Computed values

| Compound | Space group | Theory | DOS(EF) [per eV per atom] |
|---|---|---|---|
| Y4PS3 | I4/mmm, No. 139 | r²SCAN | 0.37 |